1. triclinic Ga<sub>4</sub>Sr<sub>3</sub>O<sub>9</sub> (P-1): the Bethe-Salpeter equation (on r2SCAN's bands) binding energy of the lowest singlet exciton by the Bethe-Salpeter equation 0.534 eV, best-polarised oscillator strength of the first bright exciton 1.2 per nm³, total oscillator strength of the first bright exciton 0.39 per nm³, separation of the lowest singlet from the first that isn't dark 0.000 meV, height of the first bright exciton above the lowest singlet 0.000 meV
2. K<sub>2</sub>ZnO<sub>2</sub> (potassium zinc oxide) (Ibam, no. 72): the Bethe-Salpeter equation (on r2SCAN's bands) binding energy of the lowest singlet exciton by the Bethe-Salpeter equation 0.568 eV, height of the first bright exciton above the lowest singlet 0.000 meV, separation of the lowest singlet from the first that isn't dark 0.000 meV, total oscillator strength of the first bright exciton 0.50 per nm³, best-polarised oscillator strength of the first bright exciton 1.5 per nm³, height of the lowest singlet exciton above the lowest triplet 184.4 meV